First-principles data

compound, space group, functional, result
orthorhombic ZnMg3S4, Fmm2, SG4, unit cell volume (32 atoms) 690.6 Å³; volume per atom 21.58 Å³
Ti2N2Se, P-3m1, PET-OMat-S (machine-learned potential), unit cell volume 65.41 Å³; number of atoms in the cell 5
hexagonal Cr6SbSe5, P-62m, r2SCAN+rVV10, unit cell volume (Z = 1) 232.3 Å³
trigonal Zn3S2Se, P3m1, PET-MAD-S 1.6 (machine-learned potential), unit cell volume (6 atoms) 123.6 Å³
CsRb2LaBr6, P21/c, r2SCAN+rVV10, unit cell volume 821.4 Å³; number of atoms in the cell 20
orthorhombic BaCa2Bi2, Pnma, r2SCAN+rVV10, unit cell volume (Z = 4) 704.4 Å³
tetragonal KSrTiTaN4, P4/nmm, r2SCAN, unit cell volume 249.9 Å³; number of atoms in the cell 16
orthorhombic Ti11Au4Zn9, Cmmm, r2SCAN, unit cell volume 769.4 Å³; number of atoms in the cell 48